{"compound": "Ra4NpN5", "space_group": "I4", "method": "DFT-r2SCAN", "unit cell volume (Z = 2) [Å³]": 438.0, "volume per atom [Å³]": 21.90}
{"compound": "GaCuO2", "space_group": "C2/m", "method": "DFT-HSE06", "unit cell volume [Å³]": 88.37, "number of atoms in the cell": 8}
{"compound": "TbTiTaN4", "space_group": "Pbca, orthorhombic", "method": "r²SCAN+rVV10", "unit cell volume [Å³]": 638.4, "number of formula units Z": 8}
{"compound": "NbIr3", "space_group": "P63/mmc, hexagonal", "method": "GAM", "unit cell volume [Å³]": 119.4, "number of formula units Z": 2}
{"compound": "ZnGeSi2P4", "space_group": "I-4, tetragonal", "method": "PET-OMat-S (machine-learned potential)", "unit cell volume (16 atoms) [Å³]": 323.2}
{"compound": "Re3S2Br5", "space_group": "R3, rhombohedral", "method": "r²SCAN+rVV10", "unit cell volume (hexagonal axes) [Å³]": 1760, "number of atoms in the cell": 60, "volume per atom [Å³]": 29.33}
{"compound": "Cd6S2Se3Te", "space_group": "Cm, monoclinic", "method": "MACE-MPA-0 (machine-learned potential)", "unit cell volume [Å³]": 718.8, "number of atoms in the cell": 24, "volume per atom [Å³]": 29.95}
{"compound": "La3InC", "space_group": "Pm-3m, cubic", "method": "DFT-r2SCAN", "unit cell volume (Z = 1) [Å³]": 144.8}
{"compound": "BaMgGa4", "space_group": "P6/mmm, hexagonal", "method": "SOGGA11", "unit cell volume (6 atoms) [Å³]": 148.5}
{"compound": "Hf2SnSSe5", "space_group": "P3m1", "method": "rVV10", "unit cell volume (9 atoms) [Å³]": 232.2}
{"compound": "NbW2Mo2", "space_group": "Cm, monoclinic", "method": "DFT-r2SCAN", "unit cell volume [Å³]": 161.8, "number of atoms in the cell": 10}
{"compound": "cubic strontium ferrate(IV)", "method": "MACE-MPA-0 (machine-learned potential)", "unit cell volume [Å³]": 60.29, "number of atoms in the cell": 5, "volume per atom [Å³]": 12.06}
{"compound": "NaAlTe2", "space_group": "I4/mcm, tetragonal", "method": "DFT-PBE", "unit cell volume [Å³]": 474.9, "number of atoms in the cell": 16}
{"compound": "MgZn2Te3", "space_group": "C2221, orthorhombic", "method": "SevenNet-0 (machine-learned potential)", "unit cell volume (Z = 4) [Å³]": 746.9, "volume per atom [Å³]": 31.12}
{"compound": "thortveitite-type In2Ge2O7", "space_group": "C2/m", "method": "DFT-r2SCAN", "unit cell volume [Å³]": 285.4, "number of atoms in the cell": 22}
{"compound": "Cd3Zn2SSe4", "space_group": "R3m, rhombohedral", "method": "Stillinger-Weber (force field)", "unit cell volume (hexagonal axes, 30 atoms) [Å³]": 750.9}
{"compound": "La2Ir2Cu", "space_group": "Immm, orthorhombic", "method": "DFT-r2SCAN", "unit cell volume (10 atoms) [Å³]": 213.8, "volume per atom [Å³]": 21.38}
{"compound": "TaNbRu2", "space_group": "P4/mmm, tetragonal", "method": "DFT-PBEsol", "unit cell volume [Å³]": 61.79, "number of formula units Z": 1}
{"compound": "KNa2Ca4Fe8As8P4", "space_group": "P-1, triclinic", "method": "DFT-r2SCAN", "unit cell volume (Z = 1) [Å³]": 521.9}
{"compound": "Sm2ErYP4", "space_group": "P2/m", "method": "DFT-r2SCAN", "unit cell volume (Z = 1) [Å³]": 188.0}
{"compound": "PbBiCuFe2S6", "space_group": "Cm, monoclinic", "method": "DFT-r2SCAN", "unit cell volume [Å³]": 953.0, "number of formula units Z": 4}
{"compound": "rock-salt RbCl", "space_group": "Fm-3m", "method": "DFT-PBE", "unit cell volume [Å³]": 300.4, "number of atoms in the cell": 8}
{"compound": "Ga3AlN2P2", "space_group": "P3m1, trigonal", "method": "DFT-PBEsol", "unit cell volume [Å³]": 121.4, "number of atoms in the cell": 8}
{"compound": "(H3O)2SnCl6·8H2O", "space_group": "P21/c, monoclinic", "method": "r²SCAN+rVV10", "unit cell volume [Å³]": 857.2, "number of atoms in the cell": 78, "volume per atom [Å³]": 10.99}